Calculated properties

Crystal  Symmetry  System  Functional  Remark  Result
SrLa2InN  P4/mmm, tetragonal  -  BLYP  doubtful: it includes the strain energy of another functional's geometry  heat of formation -0.89 eV/atom
Sr7In3O2  Cmmm  -  r²SCAN  the magnetic order is undecided  largest atom-resolved magnetic moment 0.10 μ_B; saturation magnetisation μ_0M_s 0.01 T; magnitude of the spin polarization at the Fermi level 12 %
I4/mmm MoSi2 (001)/P-3m1 HfSe2 (0001) Schottky contact  -  -  r²SCAN+rVV10 with HSE06 band edges  this method failed a lab check: a barrier's change between two metals on one substrate  n-type Schottky barrier height 0.19 eV; p-type Schottky barrier height 0.81 eV
Ca4CdO5  C2/m, monoclinic  -  r²SCAN  -  total magnetic moment per atom 0.00 μB/atom
VW2Cr3  P4/mmm, tetragonal  (110) face, d_slab = 8.4 Å  HISS  -  work function 5.08 eV
Y6Zn3AlGa2  Immm, orthorhombic  +2.4% uniaxial strain parallel to [001]  PBEsol  -  calculated bandgap energy 0.00 eV
YAgP2S6  P-31c, trigonal  -  r²SCAN and r²SCAN+rVV10  -  static k value 9.4
C8H6ClN3O  P-1, triclinic  -  r²SCAN+rVV10  -  B/G 2.64; speed of sound (longitudinal) 3.67 km s⁻¹; transverse acoustic velocity 1.84 km s⁻¹; mean sound velocity vm 2.07 km s⁻¹; ΘD 284 K; minimal lattice thermal conductivity (k_min) 0.87 W/(m K)
Y5Au4Al  P4/mmm  -  r²SCAN  -  atomic volume 23.2 Å^3/atom
La2RhGa4Ge2  I4/mmm, tetragonal  -  BEEF-vdW  doubtful: it includes the strain energy of another functional's geometry  heat of formation -0.64 eV/atom
sinoite (disilicon dinitride oxide)  -  fluorine-vacancy pair (F(O)–Vac(O))  PBE0  -  binding energy (F(O)⁺ + Vac(O)²⁺ → (F(O)–Vac(O))³⁺, energy released on pairing) -0.90 eV; binding energy (F(O)⁺ + Vac(O)⁰ → (F(O)–Vac(O))⁺, energy released on pairing) 0.02 eV; binding energy (F(O)⁻ + Vac(O)⁰ → (F(O)–Vac(O))⁻, energy released on pairing) 0.11 eV; binding energy (F(O)⁻ + Vac(O)⁻ → (F(O)–Vac(O))²⁻, energy released on pairing) -0.15 eV
C6H5ON2Cl  P21/c, monoclinic  -  the Bethe-Salpeter equation (on r²SCAN's bands)  -  Eb^BSE (lowest singlet exciton) 2.108 eV; singlet–triplet energy gap ΔEST 695.0 meV; oscillator strength of the first bright exciton along its strongest polarization direction 0.9 per nm³; total oscillator strength of the lowest bright exciton 0.31 per nm³; energy of the first non-dark singlet exciton relative to the lowest singlet 0.000 meV; E(first bright exciton) − E(S1) 343 meV
LiAlCr2V2O8  Imm2, orthorhombic  -  r²SCAN+U  -  G-modulus 81 GPa; modulus of elasticity 210 GPa
TlCuS  P4/nmm, tetragonal  temperature: 900, bands: hse06, carriers: electrons, doping: 19  phonons at Γ and the response to a field (r²SCAN)  -  relative permittivity εr (static, AMSET input) 42.1; ħω_po 20 meV
bilayer with W0.75Mo0.25Se2 on top of ZrS2  -  -  HSE06 with r²SCAN's spin-orbit shift  -  calculated band gap of the bottom layer 1.981 eV; calculated band gap of the top layer 1.741 eV
K3Ac2BiS6  C2/m, monoclinic  -  HSE06  -  calculated bandgap energy 3.81 eV